Q: What does PBEsol give for Fe₂P (P4/nmm, no. 129) (remark: another spin order may be lower)?
A: The magnetic moment is 2.71 μB per formula unit.

Task: estimate the LDA result for K₂ReF₄Cl₂ (P4/mmm, no. 123) (remark: another spin order may be lower).
Answer: total magnetic moment 3.03 μB/formula unit

Q: What does r2SCAN give for Hf₃Zr₃N (R3, no. 146)?
A: The total magnetic moment is 0.00 μB per formula unit.

Task: estimate the BLYP result for ReFeB₂ (Amm2, no. 38) (remark: another spin order may be lower).
Answer: total magnetic moment per formula unit 1.66 μB

Task: estimate the PBE result for Fe₃Co (Cmmm, no. 65).
Answer: magnetic moment per formula unit 9.19 μB

Task: estimate the WC result for MnPtNi2 (C2/m) (remark: another spin order may be lower).
Answer: magnetic moment 4.74 μB/formula unit

Task: estimate the optB86b-vdW result for TaMoTe₄ (Pmn2₁, no. 31).
Answer: total spin moment 0.00 μB per formula unit

Task: estimate the r2SCAN result for Ta₃Zn₂N₂ (P6₃/mmc, no. 194).
Answer: magnetic moment 0.00 μB per formula unit

Q: What does r2SCAN+rVV10 give for BeSnSb2 (P-4m2)?
A: The total magnetic moment is 0.00 μB per formula unit.

Task: estimate the r2SCAN result for Ba₂MoTcO₆ (P4/mmm, no. 123).
Answer: magnetic moment 1.0 μB/formula unit

Q: What does r2SCAN give for Mg4RhAg3 (Im-3m)?
A: The total spin moment per formula unit is 0.00 μB.

Task: estimate the r2SCAN+rVV10 result for Hf₂SiAsTe₂ (P-4m2, no. 115).
Answer: total spin moment per formula unit 0.00 μB

Task: estimate the r2SCAN result for Sc3Co6P5 (Pmmn).
Answer: total spin moment 0.29 μB/formula unit

Q: What does PBEsol+SOC give for BaSrUCoO₆ (F-43m, no. 216) (remark: another spin order may be lower)?
A: The total magnetic moment is 2.96 μB per formula unit.

Task: estimate the r2SCAN result for CaTi8O6 (P2/m).
Answer: total spin moment 0.00 μB per formula unit

Q: What does PBE give for CaCr2S4 (Fd-3m)?
A: The total spin moment is 6.00 μB per formula unit.

Q: What does r2SCAN+rVV10 give for Cs3WSbTe3 (Pnma)?
A: The total magnetic moment is 0.00 μB per formula unit.

Q: What does r2SCAN give for RbF·H2O (Pmma)?
A: The magnetic moment is 0.00 μB per formula unit.

Q: What does r2SCAN give for GaAsO4 (I41md)?
A: The total spin moment is 0.00 μB/formula unit.

Q: What does r2SCAN+rVV10 give for Sc₄Sn₃ (I-43d, no. 220)?
A: The magnetic moment per formula unit is 0.00 μB.

Q: What does SCAN give for MnCo (Pm-3m)?
A: The total magnetic moment is 4.13 μB/formula unit.

Q: What does PBEsol give for MgCrH₆ (R-3, no. 148) (remark: another spin order may be lower)?
A: The net magnetic moment is 2.03 μB per formula unit.

Task: estimate the r2SCAN+rVV10 result for ScSn3Bi5 (P-6m2).
Answer: total spin moment per formula unit 0.00 μB

Q: What does r2SCAN give for Fe₂Pd₃ (I4/mmm, no. 139)?
A: The net moment is 7.29 μB per formula unit.